{"compound": "tetragonal lanthanum manganese palladium phosphide (La₂MnPd₃P₄)", "space_group": "P-4m2", "method": "r²SCAN", "energy above hull [meV/atom]": 52, "cohesive energy [eV/atom]": 4.75, "states at Fermi level [per eV per atom]": 0.32, "unenhanced Sommerfeld coefficient [mJ/(mol K²)]": 7.6, "density [g/cm³]": 7.10}
{"compound": "hexagonal calcium oxide (CaO)", "space_group": "P6₃/mmc", "expt.": "CaO (Fm-3m): linear thermal expansion coefficient 13.6 10⁻⁶/K (293 to 1473 K), linear thermal expansion coefficient 14 10⁻⁶/K (293 to 973 K, mean), Grüneisen parameter 1.27; CaO (lime, Fm-3m): heat capacity 42.8 J/(mol K) (298 K); CaO (rock salt, Fm-3m): linear thermal expansion coefficient 13.8 10⁻⁶/K", "method": "PET-OMAD-S (machine-learned potential)", "lowest optical phonon at the zone centre (negative if imaginary) [cm⁻¹]": 199.4, "mean linear thermal expansion coefficient at 300 K [10⁻⁶/K]": 9.364, "thermal expansion coefficient across the c axis at 300 K [10⁻⁶/K]": 7.576, "thermal expansion coefficient along the c axis at 300 K [10⁻⁶/K]": 12.94, "mean Grüneisen parameter at 300 K": 1.192, "heat capacity at constant pressure at 300 K [J/(mol K)]": 42.18}
{"compound": "tetragonal Zr-Ag-In compound Zr₂AgIn", "space_group": "I4/mmm", "method": "r²SCAN", "energy above hull [meV/atom]": 52, "cohesive energy [eV/atom]": 4.39, "states at Fermi level [per eV per atom]": 0.62, "unenhanced Sommerfeld coefficient [mJ/(mol K²)]": 5.84, "density [g/cm³]": 8.00}
{"compound": "trigonal MoO₂F", "space_group": "P3₁21", "method": "r2SCAN+rVV10, harmonic", "ratio of the lowest phonon gap's upper edge to its lower (1 if there is no gap) by r2SCAN": 1.29, "zero-point energy by r2SCAN [meV per atom]": 68.2, "vibrational entropy at 298 K by r2SCAN [J/(mol K)]": 73.6}